## WMoRuRh (space group Pmmm), neutral Ru-on-W antisite, 32-atom cell
rMS-RPBEl results
N(E) within ~0.4 eV of E_F: 0.754 states/eV per atom

## NbSi (space group Amm2)
r²SCAN results
N(E) within ~0.4 eV of E_F: 0.437 states/eV per atom
relative energy E_rel (reference: Cmmm structure): -11.83 meV per atom

## Sr3Au2Sn2Pb2 (space group Cm)
SOGGA results
N(E) within ~0.4 eV of E_F: 0.408 states/eV per atom
mixing energy relative to Sr3Au2Sn4 and Sr3Au2Pb4 in the C2/m structure: 2.108 meV per atom

## Sn5Se5S (space group Cm)
r²SCAN results
N(E) within ~0.4 eV of E_F: 0.362 states/eV per atom